DFT results

At the PBE0 level, YZrTaO6 [P312] shows a cell volume of 118.9 Å³ and a number of formula units Z of 1.
At the r2SCAN+rVV10 level, orthorhombic indium(II) sulfide [#58] shows a cell volume of 189.4 Å³ and a number of atoms in the cell of 8.
According to WC, Ba4Au [Pm-3m] has a conventional cell volume (Z = 1) of 264.2 Å³ and a volume per atom of 52.84 Å³.
According to r2SCAN, CoPd7Be8 [Pm-3m] has a cell volume (Z = 1) of 172.5 Å³.
According to PET-MAD-S 1.6 (machine-learned potential), Ba$_2$CaCu$_2$Tl$_2$O$_8$ [#139] has a unit cell volume of 442.4 Å³ and a number of formula units Z of 2.
At the SOGGA level, plumbic oxide (PbO$_2$) [#87] shows a volume of the unit cell (24 atoms) of 422.9 Å³.
At the r2SCAN level, YTh$_2$B$_6$ [#191] shows a unit cell volume of 118.1 Å³ and a number of atoms in the cell of 9.
According to r2SCAN, BaCoSi$_2$ [#63] has a unit-cell volume of 334.4 Å³, a number of formula units Z of 4 and a volume per atom of 20.90 Å³.
According to TPSS, Al$_3$P$_2$N [#44] has a unit-cell volume (Z = 2) of 199.4 Å³.
At the vdW-DF3-opt2 level, B2 RhGa [Pm-3m] shows a cell volume of 27.50 Å³, a number of atoms in the cell of 2 and a volume per atom of 13.75 Å³.
According to r2SCAN, SrS3 [P-421m] has a unit cell volume of 180.6 Å³ and a number of formula units Z of 2.
At the PBEsol level, Ir$_2$NiCu$_2$Al$_5$ [#8] shows a volume of the unit cell (Z = 2) of 282.0 Å³.
At the r2SCAN level, Ca2V2O7 [C2/m] shows a unit-cell volume of 323.4 Å³ and a number of formula units Z of 2.
According to r2SCAN, TiRhAgSn [#216] has a volume of the conventional unit cell of 268.0 Å³ and a number of formula units Z of 4.
At the AM05 level, elemental tantalum (Ta) [#229] shows a conventional cell volume of 35.25 Å³ and a number of atoms in the cell of 2.
At the r2SCAN+rVV10 level, K2ZnTiSe4 [I-4] shows a volume of the unit cell (Z = 2) of 466.1 Å³.
According to r2SCAN, MgAs$_2$O$_4$ [#135] has a volume of the unit cell of 392.0 Å³ and a number of formula units Z of 4.
At the MACE-MPA-0 (machine-learned potential) level, SrZrCo$_2$ [#123] shows a unit-cell volume (Z = 1) of 81.53 Å³.
At the SevenNet-0 (machine-learned potential) level, HfSiC2 [Pmc21] shows a unit-cell volume of 102.4 Å³ and a number of atoms in the cell of 8.
According to r2SCAN, V$_6$IrSi [#200] has a unit-cell volume (8 atoms) of 105.1 Å³.
According to PET-OMAD-S+D3(BJ) (machine-learned potential), C12H6N2O2S [P21/c] has a cell volume (92 atoms) of 949.4 Å³.
At the r2SCAN+U level, orthorhombic WO2 [Pnma] shows a cell volume V of 393.1 Å³ and a number of atoms in the cell of 36.
At the r2SCAN level, Ca$_2$IrGaC$_6$ [#187] shows a unit-cell volume (Z = 1) of 137.4 Å³ and a volume per atom of 13.74 Å³.
According to PET-OMat-S (machine-learned potential), Na$_2$MnSnS$_4$ [#82] has a cell volume V (16 atoms) of 417.2 Å³ and a volume per atom of 26.08 Å³.
At the PBEsol level, Ta$_3$OsRu$_2$Fe$_3$Zn$_3$ [#44] shows a unit cell volume (24 atoms) of 325.4 Å³.
According to PBEsol, PbGe15 [P3m1] has a volume of the conventional unit cell of 380.7 Å³, a number of atoms in the cell of 16 and a volume per atom of 23.80 Å³.
At the HISS level, Mg3PtPd2 [P4/mmm] shows a cell volume of 93.77 Å³ and a number of formula units Z of 1.
At the PET-OMat-S (machine-learned potential) level, Hf$_4$ZrC$_2$N$_3$ [#107] shows a volume of the conventional unit cell of 242.7 Å³ and a number of atoms in the cell of 20.
At the PET-MAD-S 1.6 (machine-learned potential) level, Ta3Ru2 [P4/mmm] shows a unit-cell volume (10 atoms) of 161.8 Å³ and a volume per atom of 16.18 Å³.
According to vdW-DF-cx, MgZnS$_2$ [#156] has a conventional cell volume of 86.60 Å³ and a number of atoms in the cell of 4.
According to r2SCAN, CaIrPt [#74] has a conventional cell volume (Z = 4) of 218.0 Å³.
According to PBEsol, Pd$_4$Ag$_3$Cd [#139] has a cell volume (Z = 2) of 252.2 Å³ and a volume per atom of 15.76 Å³.